When the neutral Zr(i) defect in cubic As3 Zr4 (space group I-43d) (supercell size: 28 atoms) is calculated with DFT-LDA, the density of states within about 0.4 eV of the Fermi level is 0.600 states/eV per atom. We ran DFT (PBEsol) on the neutral V(Au) defect in orthorhombic Au1 Cu3 (space group Pmmm) (supercell size: 32 atoms) and found that its density of states within about 0.4 eV of the Fermi level is 0.302 states/eV per atom. When the neutral V(Al) defect (site 2 of 4) in rhombohedral Al8 Ca3 La1 (space group R3m) (supercell size: 48 atoms) is calculated with HSE06 hybrid DFT, the density of states within about 0.4 eV of the Fermi level is 0.429 states/eV per atom. We ran OFR2 on the neutral V(Al) defect (next to 8 Al and 2 Fe) in triclinic Al11 Fe1 La1 (space group P-1) (supercell size: 26 atoms) and found that its density of states within about 0.4 eV of the Fermi level is 0.467 states/eV per atom. When the Bi(Sb) defect (10-fold site) in triclinic Ni5 Sb2 (space group P-1) (1-in-8 replacement) is calculated with r2SCAN meta-GGA, the density of states within about 0.4 eV of the Fermi level is 0.736 states/eV per atom. When a neutral Au vacancy (10-fold site) in Au4Ag7 (space group P-6m2) (33-atom cell) is calculated with TM, the density of states within about 0.4 eV of the Fermi level is 0.286 states/eV per atom. When the neutral Pd(Ta) defect in tetragonal Pd9 Ta2 Zn1 (space group P4/mmm) (supercell size: 24 atoms) is calculated with BEEF-vdW, the density of states within about 0.4 eV of the Fermi level is 0.627 states/eV per atom. When the neutral V(Pt) defect (12-fold site) in tetragonal Bi1 In1 Pt5 (space group P4/mmm) (supercell size: 28 atoms) is calculated with MVS, the density of states within about 0.4 eV of the Fermi level is 0.354 states/eV per atom. We ran r2SCAN meta-GGA on trigonal N4 Nb7 Ta1 (space group P3m1) and found that its density of states within about 0.4 eV of the Fermi level is 0.434 states/eV per atom. When the Fe(V) defect (site 2 of 3) in orthorhombic B6 V5 (space group Cmmm) (1-in-20 replacement) is calculated with DFT (PBEsol), the density of states within about 0.4 eV of the Fermi level is 0.407 states/eV per atom, the spin polarisation near the Fermi level is 0.08 %, the net spin moment of the cell is 1.703 μB and the largest spin moment on one atom is 1.308 μB. We ran rMS-RPBEl on the Ag(Ru) defect (site 2 of 2) in tetragonal Pt5 Ru3 (space group P4/mmm) (x_Ag = 16.7%) and found that its density of states within about 0.4 eV of the Fermi level is 1.237 states/eV per atom. When the Al(Nb) defect in L12 NbRu3 (space group Pm-3m) (x_Al = 25%) is calculated with DFT (PBEsol), the density of states within about 0.4 eV of the Fermi level is 1.156 states/eV per atom. We ran r2SCAN meta-GGA on the Na(Ti) defect in orthorhombic Ca1 O4 Ti2 (space group Cmcm) (1-in-12 replacement) and found that its density of states within about 0.4 eV of the Fermi level is 0.353 states/eV per atom. We ran HISS on the neutral V(Au) defect in tetragonal Al1 Au1 Nb1 (space group I4mm) (supercell size: 27 atoms) and found that its density of states within about 0.4 eV of the Fermi level is 0.373 states/eV per atom. We ran HSEsol on VSn2 (space group Fddd) and found that its density of states within about 0.4 eV of the Fermi level is 0.474 states/eV per atom. When tetragonal vanadium(IV) sulfide (space group P42/mnm) is calculated with HSE06 hybrid DFT, the density of states within about 0.4 eV of the Fermi level is 0.534 states/eV per atom.